First-principles data

Compound  Space group  Method  Remark  Result
In2MgN4Sn  Pmn2_1, No. 31  DFT-r2SCAN  -  magnetic moment per formula unit 0.00 μB
quaternary Heusler AlCoFeV  F-43m, No. 216  DFT-PBEsol  other calculations of this phase find no net moment  magnetic moment 0.94 μB/formula unit
Ca3PSb  Pm-3m, No. 221  r2SCAN+rVV10  -  total magnetic moment 0.00 μB per formula unit
Bi2CuO6Pt  P2_1/c, No. 14  r2SCAN+U  -  total magnetic moment per formula unit 0.00 μ_B
double perovskite BiCl6Cs2K  -  r2SCAN+rVV10  -  total magnetic moment 0.00 μB per formula unit
KSmMo2O8  I-4  DFT-r2SCAN  4f moments left out  total spin moment per formula unit 0.00 μB
Ir3La  R-3m, No. 166  DFT (LDA)  -  total spin moment 0.00 μB per formula unit
CoLaSi3  Cmmm, No. 65  DFT-r2SCAN  -  net moment per formula unit 0.00 μB